compound	symmetry	method	magnetic moment [μB per formula unit]
Ni4TiGeO8	F-43m	PBE+U	0.00